| Crystal | Space group | Method | Conventional cell volume (hexagonal axes, 6 atoms) [Å³] |
|---|---|---|---|
| gray arsenic | R-3m, #166 | GGA-PBE | 135.6 |